rVV10 gives 3R-TaS2 a lowest optical phonon frequency at Γ (imaginary shown as negative) of 215.2 1/cm.
hybrid DFT (HSE06) predicts that InSbTeO6 (P312, no. 149) has a lowest optical phonon frequency at Γ (imaginary shown as negative) of 39.42 1/cm.
rVV10 predicts that SnHfS2Se2 (Cm, no. 8) (under uniaxial strain of -4.5% in the [001] direction) has a lowest optical phonon frequency at Γ (imaginary shown as negative) of 49.02 1/cm.
DFT (r2SCAN) predicts that tetragonal CaTiO3 (I4/mcm) (+1.5% uniaxial strain along [110]) has a lowest optical phonon frequency at Γ (imaginary shown as negative) of -140.7 1/cm.
PET-MAD-S 1.6+D3(BJ) (machine-learned potential) gives InAl2P2As (P3m1) a lowest optical phonon frequency at Γ (imaginary shown as negative) of 55.92 1/cm.
SevenNet-0 (machine-learned potential) gives LaSeF (R-3m) a lowest optical phonon frequency at Γ (imaginary shown as negative) of 29.74 1/cm.
SG4 predicts that CaPbF6 (Fm-3m) (at 4 GPa) has a lowest optical phonon frequency at Γ (imaginary shown as negative) of -78.48 1/cm, an average high-frequency dielectric constant of 2.073, a n_∞ (orientational average) of 1.440 and a signed birefringence (n_ε − n_ω) of 0.000.
DFT (r2SCAN) predicts that cadmium tin zinc telluride (CdSnZn2Te4) (I-4, no. 82) has a lowest optical phonon frequency at Γ (imaginary shown as negative) of 28.90 1/cm.